Simulation summary

| Compound | Symmetry | Functional | r2SCAN+rVV10 work of adhesion to MgO(001) [J/m^2] | Excess energy per unit area of the interface with MgO(001) (r²SCAN with rVV10 nonlocal correlation) [J/m^2] | r2SCAN+rVV10 wetting ratio with MgO(001) |
|---|---|---|---|---|---|
| Pt₂PdSi | #63 | r²SCAN+rVV10 | 0.93 | 2.16 | 0.26 |